DFT results

Compound	Space group	Case	Functional	Remark	Result
In4Sn3O12	P1	at 600 K	r²SCAN	-	lattice thermal conductivity 2.1 W/(m K); isotopically pure lattice thermal conductivity 2.1 W/(m K); lattice thermal conductivity in 100 nm grains 1.8 W/(m K); lattice thermal diffusivity 0.66 mm²/s; isochoric heat capacity 3.17 MJ/(m³ K); heat capacity weighted anharmonic linewidth percent of frequency 7.2
K$_{2}$MoO$_{2}$S$_{2}$	#15	300 K	r2SCAN+rVV10	-	lattice thermal conductivity 1.0 W/(m K); isotopically pure lattice thermal conductivity 1.1 W/(m K); lattice thermal conductivity in 100 nm grains 0.92 W/(m K); lattice thermal diffusivity 0.66 mm²/s; isochoric heat capacity 1.58 MJ/(m³ K); heat capacity weighted anharmonic linewidth percent of frequency 4.3
BiNi$_{2}$ScO$_{6}$	#146	300 K	r2SCAN+U	-	lattice thermal conductivity (a) 11 W/(m K); lattice thermal conductivity (b) 11 W/(m K); lattice thermal conductivity (c) 11 W/(m K)
CaGa$_{2}$Te$_{4}$	#66	600 K	r2SCAN+rVV10	-	lattice thermal conductivity (a) 1.2 W/(m K); lattice thermal conductivity (b) 0.57 W/(m K); lattice thermal conductivity (c) 0.58 W/(m K)
CaGeIrO$_{6}$	#163	300 K	r²SCAN	-	lattice thermal conductivity (a) 12 W/(m K); lattice thermal conductivity (b) 12 W/(m K); lattice thermal conductivity (c) 4.1 W/(m K)
rhombohedral BiAlO$_{3}$	-	300 K	r²SCAN	-	lattice thermal conductivity 4.7 W/(m K); isotopically pure lattice thermal conductivity 4.7 W/(m K); lattice thermal conductivity in 100 nm grains 3.2 W/(m K); lattice thermal diffusivity 1.7 mm²/s; isochoric heat capacity 2.84 MJ/(m³ K); heat capacity weighted anharmonic linewidth percent of frequency 3.7
Ca$_{6}$Te$_{5}$	#12	600 K	r2SCAN+rVV10	-	lattice thermal conductivity (a) 2.3 W/(m K); lattice thermal conductivity (b) 2.1 W/(m K); lattice thermal conductivity (c) 2.4 W/(m K)
Cu(IO3)2·2H2O	P21/c	at 300 K	r2SCAN+rVV10	-	lattice thermal conductivity (a) 2.8 W/(m K); lattice thermal conductivity (b) 2.0 W/(m K); lattice thermal conductivity (c) 2.2 W/(m K)
SrGeO$_{3}$	#15	300 K	r²SCAN	-	lattice thermal conductivity 2.0 W/(m K); isotopically pure lattice thermal conductivity 2.1 W/(m K); lattice thermal conductivity in 100 nm grains 1.8 W/(m K); lattice thermal diffusivity 0.96 mm²/s; isochoric heat capacity 2.13 MJ/(m³ K); heat capacity weighted anharmonic linewidth percent of frequency 3.7
SmPS	#62	300 K	r²SCAN	-	lattice thermal conductivity 6.0 W/(m K); isotopically pure lattice thermal conductivity 6.2 W/(m K); lattice thermal conductivity in 100 nm grains 4.0 W/(m K); lattice thermal diffusivity 3.4 mm²/s; isochoric heat capacity 1.77 MJ/(m³ K); heat capacity weighted anharmonic linewidth percent of frequency 0.90
marcasite-type OsP$_{2}$	-	600 K	r²SCAN	-	lattice thermal conductivity 18 W/(m K); isotopically pure lattice thermal conductivity 18 W/(m K); lattice thermal conductivity in 100 nm grains 10 W/(m K); lattice thermal diffusivity 6.8 mm²/s; isochoric heat capacity 2.66 MJ/(m³ K); heat capacity weighted anharmonic linewidth percent of frequency 1.1
AlGeO$_{3}$	#162	600 K	r²SCAN	-	lattice thermal conductivity 18 W/(m K); isotopically pure lattice thermal conductivity 18 W/(m K); lattice thermal conductivity in 100 nm grains 9.9 W/(m K); lattice thermal diffusivity 5.6 mm²/s; isochoric heat capacity 3.18 MJ/(m³ K); heat capacity weighted anharmonic linewidth percent of frequency 1.5
Ba$_{2}$SeS	#59	300 K	r2SCAN+rVV10	-	lattice thermal conductivity (a) 5.3 W/(m K); lattice thermal conductivity (b) 5.7 W/(m K); lattice thermal conductivity (c) 5.0 W/(m K)
ZnIn$_{2}$O$_{4}$	#62	300 K	r²SCAN	-	lattice thermal conductivity 6.1 W/(m K); isotopically pure lattice thermal conductivity 6.2 W/(m K); lattice thermal conductivity in 100 nm grains 4.3 W/(m K); lattice thermal diffusivity 2.4 mm²/s; isochoric heat capacity 2.58 MJ/(m³ K); heat capacity weighted anharmonic linewidth percent of frequency 2.0
MgZnTe$_{2}$	#122	300 K	r2SCAN+rVV10	-	lattice thermal conductivity (a) 12 W/(m K); lattice thermal conductivity (b) 12 W/(m K); lattice thermal conductivity (c) 12 W/(m K)
BaB4Se7	Pmn21	at 300 K	r²SCAN	-	lattice thermal conductivity (a) 2.6 W/(m K); lattice thermal conductivity (b) 3.7 W/(m K); lattice thermal conductivity (c) 4.1 W/(m K)
Ca$_{6}$S$_{5}$	#12	600 K	r2SCAN+rVV10	-	lattice thermal conductivity 5.5 W/(m K); isotopically pure lattice thermal conductivity 5.6 W/(m K); lattice thermal conductivity in 100 nm grains 4.0 W/(m K); lattice thermal diffusivity 3.3 mm²/s; isochoric heat capacity 1.64 MJ/(m³ K); heat capacity weighted anharmonic linewidth percent of frequency 1.8
ZnTaNbO$_{6}$	#18	600 K	r²SCAN	-	lattice thermal conductivity 2.3 W/(m K); isotopically pure lattice thermal conductivity 2.3 W/(m K); lattice thermal conductivity in 100 nm grains 2.1 W/(m K); lattice thermal diffusivity 0.68 mm²/s; isochoric heat capacity 3.35 MJ/(m³ K); heat capacity weighted anharmonic linewidth percent of frequency 5.0
MgAl2S4	Pnma	at 600 K	r²SCAN	-	lattice thermal conductivity 2.8 W/(m K); isotopically pure lattice thermal conductivity 2.8 W/(m K); lattice thermal conductivity in 100 nm grains 2.4 W/(m K); lattice thermal diffusivity 1.4 mm²/s; isochoric heat capacity 2.07 MJ/(m³ K); heat capacity weighted anharmonic linewidth percent of frequency 3.2
wolframite-type ScNbO$_{4}$	#13	300 K	r²SCAN	-	lattice thermal conductivity 8.3 W/(m K); isotopically pure lattice thermal conductivity 8.3 W/(m K); lattice thermal conductivity in 100 nm grains 6.0 W/(m K); lattice thermal diffusivity 3.1 mm²/s; isochoric heat capacity 2.67 MJ/(m³ K); heat capacity weighted anharmonic linewidth percent of frequency 1.9
BaSc$_{2}$S$_{4}$	#63	300 K	r²SCAN	-	lattice thermal conductivity 3.0 W/(m K); isotopically pure lattice thermal conductivity 3.0 W/(m K); lattice thermal conductivity in 100 nm grains 2.2 W/(m K); lattice thermal diffusivity 1.8 mm²/s; isochoric heat capacity 1.67 MJ/(m³ K); heat capacity weighted anharmonic linewidth percent of frequency 2.0
Cd$_{2}$GeP$_{4}$	#62	600 K	r²SCAN	-	lattice thermal conductivity 2.2 W/(m K); isotopically pure lattice thermal conductivity 2.3 W/(m K); lattice thermal conductivity in 100 nm grains 1.5 W/(m K); lattice thermal diffusivity 1.2 mm²/s; isochoric heat capacity 1.83 MJ/(m³ K); heat capacity weighted anharmonic linewidth percent of frequency 2.8
Ca$_{2}$BrClF$_{2}$	#99	300 K	r2SCAN+rVV10	-	lattice thermal conductivity 3.4 W/(m K); isotopically pure lattice thermal conductivity 3.5 W/(m K); lattice thermal conductivity in 100 nm grains 2.9 W/(m K); lattice thermal diffusivity 1.7 mm²/s; isochoric heat capacity 2.07 MJ/(m³ K); heat capacity weighted anharmonic linewidth percent of frequency 2.5
La$_{3}$BO$_{3}$N$_{2}$	#62	600 K	r²SCAN	-	lattice thermal conductivity 1.7 W/(m K); isotopically pure lattice thermal conductivity 1.7 W/(m K); lattice thermal conductivity in 100 nm grains 1.6 W/(m K); lattice thermal diffusivity 0.64 mm²/s; isochoric heat capacity 2.62 MJ/(m³ K); heat capacity weighted anharmonic linewidth percent of frequency 5.9
Mg$_{3}$ZnO$_{4}$	#8	600 K	r²SCAN	-	lattice thermal conductivity (a) 15 W/(m K); lattice thermal conductivity (b) 19 W/(m K); lattice thermal conductivity (c) 14 W/(m K)
TlSmSe$_{2}$	#166	300 K	r2SCAN+rVV10	-	lattice thermal conductivity (a) 1.7 W/(m K); lattice thermal conductivity (b) 1.7 W/(m K); lattice thermal conductivity (c) 1.3 W/(m K)
Ti$_{5}$Si$_{4}$	#62	300 K	r²SCAN	metallic, and in good metals electrons carry most of the heat; the lattice part leaves out scattering by electrons, so may be too high	lattice thermal conductivity 9.6 W/(m K); isotopically pure lattice thermal conductivity 9.9 W/(m K); lattice thermal conductivity in 100 nm grains 6.1 W/(m K); lattice thermal diffusivity 4.1 mm²/s; isochoric heat capacity 2.34 MJ/(m³ K); heat capacity weighted anharmonic linewidth percent of frequency 0.47
HgZnTe$_{2}$	#122	300 K	r2SCAN+rVV10	-	lattice thermal conductivity 1.0 W/(m K); isotopically pure lattice thermal conductivity 1.1 W/(m K); lattice thermal conductivity in 100 nm grains 0.67 W/(m K); lattice thermal diffusivity 0.81 mm²/s; isochoric heat capacity 1.29 MJ/(m³ K); heat capacity weighted anharmonic linewidth percent of frequency 4.1
Ba$_{2}$SrCaSe$_{4}$	#10	300 K	r2SCAN+rVV10	-	lattice thermal conductivity 4.7 W/(m K); isotopically pure lattice thermal conductivity 4.8 W/(m K); lattice thermal conductivity in 100 nm grains 3.0 W/(m K); lattice thermal diffusivity 3.8 mm²/s; isochoric heat capacity 1.26 MJ/(m³ K); heat capacity weighted anharmonic linewidth percent of frequency 1.1
InAsS4	I-4	at 600 K	r2SCAN+rVV10	-	lattice thermal conductivity 1.2 W/(m K); isotopically pure lattice thermal conductivity 1.2 W/(m K); lattice thermal conductivity in 100 nm grains 0.97 W/(m K); lattice thermal diffusivity 0.76 mm²/s; isochoric heat capacity 1.59 MJ/(m³ K); heat capacity weighted anharmonic linewidth percent of frequency 3.5
Ba$_{2}$HOAt	#12	300 K	r2SCAN+rVV10	-	lattice thermal conductivity (a) 1.0 W/(m K); lattice thermal conductivity (b) 2.2 W/(m K); lattice thermal conductivity (c) 0.96 W/(m K)
GdY3O6	C2	at 300 K	r²SCAN	-	lattice thermal conductivity (a) 9.4 W/(m K); lattice thermal conductivity (b) 9.9 W/(m K); lattice thermal conductivity (c) 9.7 W/(m K)